Simulation summary

At the r²SCAN+SOC level, Na3NbS4 (Fdd2) shows a r2SCAN gap with SOC of 2.57 eV. At the r²SCAN with HSE06 band edges level, phosphorus incorporated on the nitrogen sublattice (P_N) in beta-SrNH (remark: further charges may be stable) shows a zero-phonon line for electron capture in charge state +4 of 1.85 eV and a classical nonradiative multiphonon (NMP) barrier for electron capture in charge state +4 of 0.00 eV. According to r2SCAN, Bi7As9O24 (P1) has an atomic volume of 15.8 Å³ per atom. At the r²SCAN+rVV10 level, RbSO2Br (Pmmn) shows a rubidium 4p occupation number per atom of 6.0, a rubidium 4p band centre (filled states only, valence band top at zero) of -9.50 eV, a sulfur 3p occupation number per atom of 2.3, a sulfur 3p band centre (filled states only, valence band top at zero) of -6.07 eV, a bromine 4p occupation number per atom of 5.5 and a bromine 4p band centre (filled states only, valence band top at zero) of -1.44 eV.